Compound & Symmetry & Case & experiment & Functional & Remark & Result \\
\hline
ZnO & P42/mnm & - & ZnO (P63mc): static permittivity 8.84 (300 K, for longitudinal acoustic mode) & PBEsol & doubtful & static permittivity 9.8 \\
Cs4RuO4 & I4/m & - & - & HSE06 & not the ground state & calculated band gap 1.98 eV \\
brannerite-type ZnV2O6 & C2/m & interstitial O & - & r2SCAN with HSE06 band edges & further charges may be stable & unpaired electrons (charge +2) 2; unpaired electrons (charge 0) 0.00; unpaired electrons (charge -2) 0.00 \\
V$_{5}$Na$_{3}$O$_{12}$ & P-1 & - & - & r2SCAN+U & - & energy of formation -2.46 eV per atom \\
CuHfNS & R-3m & (11-20) surface, 3.6 Å film & - & HSE06 & - & calculated smallest direct gap 1.896 eV \\
beryllium selenide & P4$_{2}$/mnm & +1% uniaxial strain parallel to [001] & - & GFN1-xTB (tight binding) & - & lowest optical phonon at the zone centre (negative if imaginary) 56.48 cm⁻¹ \\
Sn$_{6}$AgSr & P4/mmm & - & - & PET-MAD-S 1.6 (machine-learned potential) & - & volume 29.6 Å³ per atom \\
BiInO$_{4}$ & Cmmm & ε$_{biax}$ = +0.75% in the (001) plane & - & SevenNet-l3i5 (machine-learned potential) & - & lowest optical phonon at the zone centre (negative if imaginary) 86.91 cm⁻¹ \\
Sn$_{3}$ZnPd$_{4}$Sr$_{2}$ & P-4m2 & - & - & r²SCAN & - & reflectance (450 nm) 45 %; reflectance (550 nm) 64 %; reflectance (633 nm) 64 %; reflectance (650 nm) 66 % \\
InMg$_{4}$Ba & Cmcm & - & - & r²SCAN & metallic, and in good metals electrons carry most of the heat & bulk over shear modulus 1.66; longitudinal sound speed 4.05 km/s; transverse sound speed 2.34 km/s; mean sound speed 2.60 km/s; Debye temperature 252 K; minimum lattice thermal conductivity 0.51 W/(m K) \\
Fm-3m Co2MnSi(110) on Pm-3m KTaO3(110) & - & - & - & r2SCAN+rVV10 with HSE06 band edges & this method failed a lab check: a barrier's change between two metals on one substrate & electron barrier -0.179 eV; hole barrier 3.61 eV \\
Al$_{3}$Se$_{2}$S & P3m1 & in the Ga$_{3}$Se$_{2}$S lattice & - & r2SCAN+D3(BJ) & - & shear modulus (Hill average) 22.87 GPa; Young's modulus (Hill average) 57.20 GPa; elastic constant C11 108.0 GPa; elastic constant C12 29.58 GPa; elastic constant C13 13.97 GPa \\
NaPbTi2O6 & C2/c & - & - & r²SCAN & - & states at the Fermi level 0.16 per eV per atom \\
zirconium monotelluride & P4/nmm & +2.4% (001) biaxial strain, out-of-plane dimension fixed & - & rVV10 & doubtful & lowest optical phonon at the zone centre (negative if imaginary) 46.63 cm⁻¹ \\
InAs/In0.875Al0.125As0.5625P0.4375 on InAs(001) & - & - & - & HSE06+SOC & - & electron barrier from the first layer into the second 0.359 eV; hole barrier from the first layer into the second 0.120 eV; calculated first layer's gap 0.300 eV; calculated second layer's gap 0.779 eV \\
Rh$_{2}$MnK$_{2}$S$_{6}$ & C2/m & - & - & r2SCAN shifted to the HSE06 gap & - & calculated onset above band gap 0.09 eV; onset of direct absorption at 10 per μm 1.74 eV; direct absorption at 589 nm 15 per μm; efficiency of an ideal solar cell 0.5 μm thick by direct absorption 27.9 % \\